At the PBE-D4 level, CAN-SiO$_2$ (285 K, 1.5 bar) (20% Xe in Kr, desorption at 0.02 bar) shows a cyclic adsorption capacity of 0.0121 mmol/g.